Computed values

normal spinel Li2ZnCl4 by r2SCAN -> molar heat capacity at constant volume at 50 K 44.8 J/(mol K), molar heat capacity at constant volume at 100 K 102.2 J/(mol K), molar heat capacity at constant volume at 200 K 148.4 J/(mol K), molar heat capacity at constant volume at 298 K 161.7 J/(mol K), molar heat capacity at constant volume at 600 K 171.5 J/(mol K), molar heat capacity at constant volume at 1000 K 173.6 J/(mol K)
beryllium tin antimonide BeSnSb2 [I-42d, No. 122] by r2SCAN+rVV10 -> molar heat capacity at constant volume at 50 K 34.0 J/(mol K), molar heat capacity at constant volume at 100 K 59.2 J/(mol K), molar heat capacity at constant volume at 200 K 80.4 J/(mol K), molar heat capacity at constant volume at 298 K 89.2 J/(mol K), molar heat capacity at constant volume at 600 K 96.8 J/(mol K), molar heat capacity at constant volume at 1000 K 98.8 J/(mol K)
AgPt(PO4)2 [P-1] by r2SCAN -> convex hull distance ΔE_hull 64 meV/atom, atomisation energy per atom 4.64 eV per atom, DOS at EF 0.27 per eV per atom, band value of the electronic specific heat coefficient 7.6 mJ/(mol K²), volumetric mass density 5.20 g/cm^3, SOC-corrected formation energy -1.485 eV per atom
intermetallic Sr4PdAg [C2/c, No. 15] by r2SCAN -> convex hull distance ΔE_hull 36 meV/atom, atomisation energy per atom 2.66 eV per atom, DOS at EF 0.58 per eV per atom, band value of the electronic specific heat coefficient 8.22 mJ/(mol K²), volumetric mass density 4.22 g/cm^3
intermetallic Ba3CaPt8 [R3m, No. 160] by r2SCAN -> convex hull distance ΔE_hull 22 meV/atom, atomisation energy per atom 5.35 eV per atom, DOS at EF 0.54 per eV per atom, band value of the electronic specific heat coefficient 15.4 mJ/(mol K²), volumetric mass density 13.5 g/cm^3, SOC-corrected formation energy -0.839 eV per atom
Nb4GeC2N [P-6m2, No. 187] by r2SCAN -> convex hull distance ΔE_hull 65 meV/atom, atomisation energy per atom 6.94 eV per atom, DOS at EF 0.41 per eV per atom, band value of the electronic specific heat coefficient 7.68 mJ/(mol K²), volumetric mass density 7.82 g/cm^3
intermetallic La2Pd2Ag [P4/mbm, No. 127] by r2SCAN -> convex hull distance ΔE_hull 10 meV/atom, atomisation energy per atom 4.50 eV per atom, DOS at EF 0.74 per eV per atom, band value of the electronic specific heat coefficient 8.70 mJ/(mol K²), volumetric mass density 8.21 g/cm^3
PtAsP [P21/c, No. 14] by r2SCAN -> convex hull distance ΔE_hull 54 meV/atom, atomisation energy per atom 4.62 eV per atom, DOS at EF 0.04 per eV per atom, band value of the electronic specific heat coefficient 0.27 mJ/(mol K²), volumetric mass density 9.61 g/cm^3, SOC-corrected formation energy -0.638 eV per atom
intermetallic SrRh2Ga [R-3m, No. 166] by r2SCAN -> convex hull distance ΔE_hull 4 meV/atom, atomisation energy per atom 4.47 eV per atom, DOS at EF 0.50 per eV per atom, band value of the electronic specific heat coefficient 4.76 mJ/(mol K²), volumetric mass density 8.21 g/cm^3
LiH2PO3 [Pna21] by r2SCAN -> phonon entropy Sph(50 K) 8.4 J/(mol K), phonon entropy Sph(100 K) 26.6 J/(mol K), phonon entropy Sph(200 K) 62.3 J/(mol K), phonon entropy Sph(298 K) 94.5 J/(mol K), phonon entropy Sph(600 K) 171.5 J/(mol K), phonon entropy Sph(1000 K) 243.6 J/(mol K)
rubidium beryllium chromium telluride RbBeCrTe3 [Cmcm, No. 63] by r2SCAN+rVV10 -> convex hull distance ΔE_hull 14 meV/atom, atomisation energy per atom 3.33 eV per atom, DOS at EF 0.14 per eV per atom, band value of the electronic specific heat coefficient 1.98 mJ/(mol K²), volumetric mass density 5.11 g/cm^3, SOC-corrected formation energy -0.665 eV per atom
amorphous Al-B-Si-O-N (cation ratio Al:B:Si = 45:39:16, N/(N+O) = 0.46) by r2SCAN+rVV10 (remark: a learned potential made the glass) -> phonon contribution to the entropy at 300 K 1.37 k_B per atom, zero-point energy (ZPE) 112 meV/atom
TiHfCAs [P-6m2, No. 187] by PBEsol+DMFT -> coefficient of the T-linear term in the electronic heat capacity 6.848 mJ/(mol K²)
amorphous Ge–As–Se (16 at.% Ge, 17 at.% As and 67 at.% Se) by r2SCAN+rVV10 (remark: a learned potential made the glass) -> phonon contribution to the entropy at 300 K 4.93 k_B per atom, zero-point energy (ZPE) 27.4 meV/atom
zinc phosphide ZnP [P-1, No. 2] by r2SCAN -> molar heat capacity at constant volume at 50 K 14.0 J/(mol K), molar heat capacity at constant volume at 100 K 26.8 J/(mol K), molar heat capacity at constant volume at 200 K 40.0 J/(mol K), molar heat capacity at constant volume at 298 K 44.8 J/(mol K), molar heat capacity at constant volume at 600 K 48.6 J/(mol K), molar heat capacity at constant volume at 1000 K 49.4 J/(mol K)
intermetallic TiV2Au [P42/mmc, No. 131] by r2SCAN -> convex hull distance ΔE_hull 14 meV/atom, atomisation energy per atom 4.59 eV per atom, DOS at EF 0.93 per eV per atom, band value of the electronic specific heat coefficient 8.72 mJ/(mol K²), volumetric mass density 9.43 g/cm^3, SOC-corrected formation energy -0.261 eV per atom
cobalt zinc silicide Co2ZnSi [Cmmm, No. 65] by PBEsol+DMFT -> coefficient of the T-linear term in the electronic heat capacity 7.700 mJ/(mol K²)
intermetallic MgTi [Pmmn, No. 59] by r2SCAN -> convex hull distance ΔE_hull 55 meV/atom, atomisation energy per atom 3.14 eV per atom, DOS at EF 0.49 per eV per atom, band value of the electronic specific heat coefficient 2.28 mJ/(mol K²), volumetric mass density 3.06 g/cm^3
delta-Y2S3 [P21/m] by r2SCAN -> phonon entropy Sph(50 K) 12.0 J/(mol K), phonon entropy Sph(100 K) 44.0 J/(mol K), phonon entropy Sph(200 K) 105.5 J/(mol K), phonon entropy Sph(298 K) 149.0 J/(mol K), phonon entropy Sph(600 K) 232.5 J/(mol K), phonon entropy Sph(1000 K) 295.5 J/(mol K)
L12 VCo3, (111)-oriented surface, 6.0 Å thin film by PBEsol+DMFT -> coefficient of the T-linear term in the electronic heat capacity 27.364 mJ/(mol K²)
NbW3 [Immm] by PBEsol+DMFT -> coefficient of the T-linear term in the electronic heat capacity 4.116 mJ/(mol K²)
YZr2N3 [P-3m1] by r2SCAN+rVV10, harmonic -> r2SCAN first phonon gap ω_top/ω_bottom (no gap = 1) 1.57, zero-point energy (ZPE) calculated with r2SCAN 61.7 meV/atom, vibrational entropy S_vib at 298 K (r2SCAN) 113.4 J/(mol K)
thallium chromium plutonium sulfide Tl3Cr2PuS6 [C2/m, No. 12] by r2SCAN -> convex hull distance ΔE_hull 52 meV/atom, atomisation energy per atom 3.88 eV per atom, DOS at EF 0.14 per eV per atom, band value of the electronic specific heat coefficient 3.8 mJ/(mol K²), volumetric mass density 7.03 g/cm^3, SOC-corrected formation energy -0.997 eV per atom
intermetallic Y2PtAuAl4 [Amm2, No. 38] by r2SCAN -> convex hull distance ΔE_hull 9 meV/atom, atomisation energy per atom 4.88 eV per atom, DOS at EF 0.23 per eV per atom, band value of the electronic specific heat coefficient 4.32 mJ/(mol K²), volumetric mass density 7.37 g/cm^3, SOC-corrected formation energy -0.927 eV per atom
intermetallic Sc3Ru2Al [P4/mmm, No. 123] by PBEsol+DMFT -> coefficient of the T-linear term in the electronic heat capacity 8.064 mJ/(mol K²)
niobium vanadium carbide NbV2C [Cmcm, No. 63] by PBEsol+DMFT -> coefficient of the T-linear term in the electronic heat capacity 5.580 mJ/(mol K²)
intermetallic Ir3Co [I4/mmm, No. 139], (100)-oriented surface, 7.5 Å thin film by PBEsol+DMFT -> coefficient of the T-linear term in the electronic heat capacity 45.96 mJ/(mol K²)
La3ONS2 [C2/m] by r2SCAN -> molar heat capacity at constant volume at 50 K 40.6 J/(mol K), molar heat capacity at constant volume at 100 K 92.4 J/(mol K), molar heat capacity at constant volume at 200 K 139.3 J/(mol K), molar heat capacity at constant volume at 298 K 156.1 J/(mol K), molar heat capacity at constant volume at 600 K 169.4 J/(mol K), molar heat capacity at constant volume at 1000 K 172.9 J/(mol K)
keithconnite (Pd20Te7) by r2SCAN -> convex hull distance ΔE_hull 0.0 meV/atom, atomisation energy per atom 3.91 eV per atom, DOS at EF 0.47 per eV per atom, band value of the electronic specific heat coefficient 30.0 mJ/(mol K²), volumetric mass density 10.8 g/cm^3, SOC-corrected formation energy -0.271 eV per atom
barium gold nitride Ba2AuN [R-3m, No. 166] by r2SCAN+rVV10 -> molar heat capacity at constant volume at 50 K 53.6 J/(mol K), molar heat capacity at constant volume at 100 K 77.2 J/(mol K), molar heat capacity at constant volume at 200 K 92.0 J/(mol K), molar heat capacity at constant volume at 298 K 96.0 J/(mol K), molar heat capacity at constant volume at 600 K 98.8 J/(mol K), molar heat capacity at constant volume at 1000 K 99.6 J/(mol K)
scheelite-type ErVO4 by r2SCAN -> phonon entropy Sph(50 K) 6.6 J/(mol K), phonon entropy Sph(100 K) 27.6 J/(mol K), phonon entropy Sph(200 K) 73.8 J/(mol K), phonon entropy Sph(298 K) 113.4 J/(mol K), phonon entropy Sph(600 K) 200.4 J/(mol K), phonon entropy Sph(1000 K) 272.4 J/(mol K)
Ti3Ru2OsP3 [Amm2] by a learned potential, harmonic, at constant volume, without any electrons' part, on a structure that the potential relaxed and DFT didn't -> constant-volume heat capacity CV at 298 K (MLIP, harmonic approximation) 198.0 J/(mol K)